Calculated properties

At the DFT (LDA) level, Hf2RuRh (Fm-3m) shows a volume of the unit cell (Z = 4) of 260.6 Å³.
According to r²SCAN+rVV10, InAsSe₃ (R3m) has a cell volume (hexagonal axes, Z = 3) of 363.4 Å³.
According to DFT (r2SCAN), ZrZnIn (P63/mmc) has a cell volume V (Z = 2) of 116.6 Å³.
According to DFT (r2SCAN), Ti₁₂AuIn₃ (P4/mmm) has a unit-cell volume of 292.3 Å³ and a number of atoms in the cell of 16.
According to MACE-MPA-0+D3(BJ) (machine-learned potential), monoclinic GaTe (C2/m) has a cell volume of 702.3 Å³ and a number of formula units Z of 12.
According to DFT (r2SCAN), PdReF₆ (R3̄) has a unit cell volume (hexagonal axes) of 327.4 Å³ and a number of atoms in the cell of 24.
At the DFT (PBEsol) level, Al₄GaP₄As (Imm2) shows a cell volume V (20 atoms) of 417.0 Å³.
At the DFT (r2SCAN) level, Y₅SeS₄ (C2/m) shows a unit-cell volume of 433.0 Å³ and a number of atoms in the cell of 20.
According to DFT (r2SCAN), BaSr2Zn (P4/mmm) has a volume of the unit cell of 175.6 Å³ and a number of atoms in the cell of 4.
According to r²SCANh, SrCuP (P63/mmc) has a unit cell volume (Z = 2) of 124.2 Å³ and a volume per atom of 20.70 Å³.
At the DFT (r2SCAN) level, Pt5Cd3 (I4/mmm) shows a volume of the unit cell of 263.7 Å³ and a number of atoms in the cell of 16.
At the DFT (PBEsol) level, PtNiSi₂ (Pm) shows a volume of the conventional unit cell of 214.3 Å³ and a number of formula units Z of 4.
According to DFT (PBEsol), Mg₂BeP₂ (P3m1) has a unit-cell volume (Z = 1) of 87.30 Å³ and a volume per atom of 17.46 Å³.
At the DFT (PBEsol) level, Cd4SSe2Te (I-4) shows a unit-cell volume of 457.8 Å³ and a number of formula units Z of 2.
At the DFT (r2SCAN) level, Ti₂GeSi (Amm2) shows a cell volume V of 122.6 Å³ and a number of formula units Z of 2.
According to DFT (r2SCAN), cubic NaMn₇O₁₂ has a volume of the unit cell of 388.0 Å³ and a number of atoms in the cell of 40.
At the MS-B86bl level, CdAlSiN₃ (P2₁) shows a unit cell volume of 138.6 Å³ and a number of formula units Z of 2.
At the r²SCAN+rVV10 level, HfTiSeS₅ (Pm) shows a conventional cell volume of 320.8 Å³, a number of atoms in the cell of 16 and a volume per atom of 20.05 Å³.
According to DFT (r2SCAN), TbMgB₅O₁₀ (P2₁/c) has a volume of the unit cell (68 atoms) of 604.5 Å³ and a volume per atom of 8.890 Å³.
According to hybrid DFT (HSE06), CaZn₃Fe₈O₁₆ (C2) has a unit cell volume (Z = 4) of 1231 Å³.
At the DFT (r2SCAN) level, IrO3 (Im-3) shows a cell volume V of 368.3 Å³ and a number of formula units Z of 8.
At the MACE-MPA-0 (a learned potential that was trained on PBE), at its own relaxed structure and not DFT's level, cubic Laves phase HoPt₂ shows a unit cell volume (24 atoms) of 451.7 Å³ and a volume per atom of 18.82 Å³.
At the r²SCAN+rVV10 level, NaSr₂Ta₃O₉ (P3̄m1) shows a unit-cell volume (Z = 1) of 191.2 Å³.
According to DFT (r2SCAN), Lu₂Co₃Si₅ (C2/c) has a conventional cell volume of 563.2 Å³ and a number of atoms in the cell of 40.
At the MACE-MPA-0 (machine-learned potential) level, Zr₂Fe₂GeSb (I4̄2d) shows a unit cell volume (Z = 4) of 434.8 Å³ and a volume per atom of 18.12 Å³.
At the vdW-DF-cx level, SrBi2O6 (P-31m) shows a unit cell volume (Z = 1) of 144.7 Å³.
At the EAM (force field) level, Ta₈Pd (I4/mmm) shows a unit cell volume (Z = 2) of 323.0 Å³.
At the MACE-MPA-0 (machine-learned potential) level, Ba₃ZrRu₂O₉ (P4/mmm) shows a unit cell volume (Z = 1) of 212.1 Å³ and a volume per atom of 14.14 Å³.
According to revTPSS, hexagonal ReB₂ has a volume of the unit cell of 53.76 Å³, a number of atoms in the cell of 6 and a volume per atom of 8.960 Å³.
At the MACE-MPA-0 (machine-learned potential) level, Sc2InGaO6 (R3) shows a volume of the unit cell (hexagonal axes, 30 atoms) of 354.3 Å³ and a volume per atom of 11.81 Å³.
At the optB88-vdW level, NaCuO₂ (C2/m) shows a unit cell volume of 95.14 Å³, a number of atoms in the cell of 8 and a volume per atom of 11.89 Å³.
At the DFT (r2SCAN) level, HfTa₃C₄ (Pm3̄m) shows a unit cell volume of 91.12 Å³ and a number of atoms in the cell of 8.